* Pd3Na2Rb4H6 in No. 139: r2SCAN meta-GGA cell volume V 620.7 Å³, number of atoms in the cell 30
* InBPSb in No. 25: DFT-LDA conventional cell volume (Z = 2) 161.2 Å³, volume per atom 20.16 Å³
* AuNi5 in No. 123: r2SCAN meta-GGA conventional cell volume (Z = 1) 70.80 Å³, volume per atom 11.80 Å³
* Mg3SeS2 in No. 6: MS1 cell volume V 288.0 Å³, number of formula units Z 2
* LiTlHPO3 in P3: r²SCAN+rVV10 unit cell volume (7 atoms) 105.7 Å³
* gamma-caesium lead iodide: r²SCAN+rVV10 cell volume (20 atoms) 934.2 Å³, volume per atom 46.71 Å³
* AuLi2Mg3 in No. 164: DFT (PBEsol) volume of the unit cell (6 atoms) 107.2 Å³, volume per atom 17.86 Å³
* chi-Co3W: r2SCAN meta-GGA cell volume V (8 atoms) 90.84 Å³, volume per atom 11.35 Å³
* Al4Ga3MgLi7O15 in No. 12: r2SCAN meta-GGA unit-cell volume (Z = 4) 1012 Å³
* Sn2V in No. 180: PET-OMat-S (machine-learned potential) unit cell volume 178.3 Å³, number of atoms in the cell 9
* B2P2O7F2 in No. 5: r2SCAN meta-GGA unit cell volume (Z = 2) 297.2 Å³, volume per atom 11.43 Å³
* Sn2LaNaO6 in No. 225: DFT (PBEsol) unit cell volume 539.5 Å³, number of formula units Z 4, volume per atom 13.49 Å³
* AcYO2Te in No. 63: HSE06 hybrid DFT conventional cell volume 440.2 Å³, number of formula units Z 4
* Al6TiCo in No. 187: r2SCAN meta-GGA volume of the unit cell (Z = 1) 124.6 Å³, volume per atom 15.57 Å³
* SnMg2GeO6 in No. 12: DFT (PBEsol) cell volume (20 atoms) 200.9 Å³
* Ir2WV in No. 65: DFT (PBEsol) volume of the conventional unit cell 113.2 Å³, number of formula units Z 2, volume per atom 14.15 Å³
* LiNaSi4N6 in No. 8: PET-MAD-S 1.6 (machine-learned potential) cell volume (24 atoms) 244.0 Å³, volume per atom 10.17 Å³
* silicon dioxide in No. 82: SevenNet-l3i5 (machine-learned potential) unit-cell volume 399.7 Å³, number of formula units Z 8, volume per atom 16.65 Å³
* Ga3AlNP3 in Pmm2: DFT-LDA volume of the conventional unit cell (8 atoms) 138.5 Å³
* β-GaS in P63/mmc: r2SCAN meta-GGA volume of the unit cell (8 atoms) 180.5 Å³
* C15 Al2Sc in No. 227: SCAN cell volume (Z = 8) 430.6 Å³
* Cu2O in Pn-3m: MACE-MPA-0 (machine-learned potential) unit cell volume 79.05 Å³, number of formula units Z 2
* Ga3FeMg2 in No. 63: PET-OMat-S (machine-learned potential) cell volume V 388.6 Å³, number of formula units Z 4
* barium molybdate in No. 141: r²SCAN+rVV10 volume of the unit cell 451.6 Å³, number of formula units Z 4, volume per atom 18.82 Å³
* Cu2AgRbH4 in No. 216: r²SCAN-L unit cell volume (Z = 4) 418.4 Å³
* half-Heusler BiPtLu in No. 216: r²SCAN+rVV10 cell volume 286.2 Å³, number of atoms in the cell 12
* C14H12N2O4 in P-1: r²SCAN+D3(BJ) unit-cell volume 293.1 Å³, number of formula units Z 1, volume per atom 9.158 Å³
* NiPm6Br10 in No. 2: r²SCAN+rVV10 volume of the unit cell (Z = 1) 550.0 Å³
* silver tetraiodomercurate(II) in No. 121: r²SCAN+rVV10 unit cell volume 511.3 Å³, number of atoms in the cell 14
* NiRuMo2 in No. 123: DFT (PBEsol) unit cell volume 54.01 Å³, number of formula units Z 1
* Chevrel-phase Mo6NpSe8: DFT (PBEsol) cell volume V (hexagonal axes) 877.8 Å³, number of formula units Z 3
* Au3RhTa2 in No. 6: PET-OMat-S (machine-learned potential) unit cell volume (Z = 1) 101.8 Å³